C18H18Cl2N2 [P21/c]
functional: r2SCAN+rVV10 shifted to the HSE06 gap
long-wavelength index of refraction: 1.81
high-frequency dielectric constant: 3.27
index of refraction at 589 nm: 1.87
optical anisotropy Δn in the long-wavelength limit: 0.403
birefringence Δn at 589 nm: 0.481
Vd: 15

Na2Ce2NpS6 (sodium cerium neptunium sulfide) [C2/m]
functional: r2SCAN+rVV10 shifted to the HSE06 gap
long-wavelength index of refraction: 2.23
high-frequency dielectric constant: 4.98
index of refraction at 589 nm: 2.64
optical anisotropy Δn in the long-wavelength limit: 0.318
birefringence Δn at 589 nm: 0.782
energy at which direct absorption first reaches 1 per micrometre: 2.30 eV

BBaF6In [P1]
functional: r2SCAN shifted to the HSE06 gap
long-wavelength index of refraction: 1.63
high-frequency dielectric constant: 2.64
index of refraction at 589 nm: 1.66
optical anisotropy Δn in the long-wavelength limit: 0.024
birefringence Δn at 589 nm: 0.035
Vd: 26

KRbS3Si [C2/m]
functional: r2SCAN+rVV10 shifted to the HSE06 gap
long-wavelength index of refraction: 1.90
high-frequency dielectric constant: 3.63
index of refraction at 589 nm: 1.96
optical anisotropy Δn in the long-wavelength limit: 0.088
birefringence Δn at 589 nm: 0.102
Vd: 25

AsBiCa4O [I4mm]
functional: r2SCAN shifted to the HSE06 gap
long-wavelength index of refraction: 2.74
high-frequency dielectric constant: 7.52
index of refraction at 589 nm: 3.25
optical anisotropy Δn in the long-wavelength limit: 0.062
birefringence Δn at 589 nm: 0.284
energy at which direct absorption first reaches 1 per micrometre: 1.94 eV

C10H11N3O2 [P-1]
functional: r2SCAN+rVV10 shifted to the HSE06 gap
long-wavelength index of refraction: 2.01
high-frequency dielectric constant: 4.05
index of refraction at 589 nm: 2.56
optical anisotropy Δn in the long-wavelength limit: 0.979
birefringence Δn at 589 nm: 2.010
energy at which direct absorption first reaches 1 per micrometre: 2.24 eV

HgCdRe2O8 (mercury cadmium rhenium oxide) [C2/m]
functional: r2SCAN+rVV10 shifted to the HSE06 gap
long-wavelength index of refraction: 1.99
high-frequency dielectric constant: 3.97
index of refraction at 589 nm: 2.06
optical anisotropy Δn in the long-wavelength limit: 0.020
birefringence Δn at 589 nm: 0.024
Vd: 22

Ba3CaGe2 [Ibam]
functional: r2SCAN shifted to the HSE06 gap
long-wavelength index of refraction: 3.88
high-frequency dielectric constant: 15.0
index of refraction at 589 nm: 4.31
optical anisotropy Δn in the long-wavelength limit: 0.149
birefringence Δn at 589 nm: 0.421
energy at which direct absorption first reaches 1 per micrometre: 0.40 eV